| formula | space group | system | method | gaps to the conduction edge at other points (near k = (0.33, 0.33, 0.25)) [eV] |
|---|---|---|---|---|
| MoSe1.485Te0.515 | R3m | configurationally random alloy | HSE06 | 1.49 |